Simulation summary

r2SCAN+rVV10 gives Sr2RhAs (P2_1/m, #11) an EFG Vzz (Rh) of -18.2 ×10²¹ V/m², a ηQ(Rh) of 0.06, an EFG Vzz (As) of 2.78 ×10²¹ V/m², a ηQ(As) of 0.14, a magnitude of the As quadrupole coupling constant of 20.9 MHz and a position of the highest-frequency peak in the arsenic NQR spectrum of 10.5 MHz.

HSE06 with spin–orbit coupling gives the interface of GaAs0.75P0.25 with AlAs, (110) orientation, at the in-plane lattice constant of GaAs a conduction band offset Ec(second layer) − Ec(first layer) of 0.008 eV, a valence band offset Ev(first layer) − Ev(second layer) of 0.493 eV, a computed band gap of the first layer of 1.468 eV and a computed band gap of the second layer of 1.969 eV.

r2SCAN with HSE06 band edges predicts that Si on Sb's site in Ba2DySbO6 (Fm-3m) (remark: further charges may be stable) has a zero-phonon line (ZPL) for electron capture at q = 0 of 4.21 eV, a reorganization energy for electron capture by the q = 0 defect of 1.22 eV, a ⟨ħω⟩ (e⁻ capture, initial q = 0) of 59 meV, a S (Huang–Rhys, lower bound) for e⁻ capture at q = 0 of 20.7, a configuration-coordinate crossing-point barrier for electron capture by the 0 charge state of 1.85 eV and an emission maximum assuming radiative electron capture by a center of charge 0 of 3.00 eV.

r2SCAN+U gives MgMnSiO5 (P-1) (at 300 K) a third-order force as a percentage of the second-order force for classical thermal displacements of 13, a Γ_4ph as a percentage of Γ_total for heat-carrying phonons of 17 and a coherences' conductivity κC as a percentage of total lattice thermal conductivity of 25.

r2SCAN with spin–orbit coupling gives conduction electrons in ordered In0.5Al0.5P (P-4m2, #115) a maximum PF/τ at 300 K with a Seebeck coefficient of at least 100 μV/K in magnitude of 12 ×10¹⁰ W/(m K² s) and a maximum PF/τ at 600 K with a Seebeck coefficient of at least 100 μV/K in magnitude of 42 ×10¹⁰ W/(m K² s).

HISS predicts that Ti3NbCN3 (P4mm) has an average DOS within approximately ±0.2 eV of the Fermi level of 0.289 states/eV per atom.

DFT-r2SCAN predicts that LaYRhIr (F-43m, #216) has a lightness (L*) of 75, a CIE a* of 1, a colour coordinate b* of 4 and a chroma (C*ab) of 4.

DFT-r2SCAN gives Gd3GaN (Pm-3m) a DOS at the Fermi level of 0.31 per eV per atom.

DFT-HSE06 predicts that Mg replacing Ga in ordered Ga0.5Al1.5O3 (P-1, #2) (remark: further charges may be stable) has a zero-phonon line (ZPL) for electron capture at q = 0 of 4.92 eV, a reorganization energy for electron capture by the q = 0 defect of 1.44 eV, a ⟨ħω⟩ (e⁻ capture, initial q = 0) of 72 meV, a S (Huang–Rhys, lower bound) for e⁻ capture at q = 0 of 19.9, a configuration-coordinate crossing-point barrier for electron capture by the 0 charge state of 2.10 eV and an emission maximum assuming radiative electron capture by a center of charge 0 of 3.48 eV.

DFT-r2SCAN gives W on Zr's site in amorphous ZrO2 (mean over sites, Fermi level at the valence band's top, against bcc W and ω-Zr) (remark: the same calculation in HSE06 failed its lab check; a learned potential made the glass) a formation energy E^f[X^q] at q = +2 of 0.76 eV, a formation energy E^f[X^q] at q = +1 of 3.15 eV, a formation energy E^f[X^q] at q = 0 of 6.09 eV and a formation energy E^f[X^q] at q = -1 of 9.58 eV.

HSE06+D3 gives Mg2PoTe (I-42d, #122) a computed electronic band gap of 2.70 eV.

MACE-MPA-0+D3(BJ) (machine-learned potential) predicts that HfTiFe3As2 (R3m) (2 + 2 superlattice) has an atomic volume of 13.4 Å³ per atom.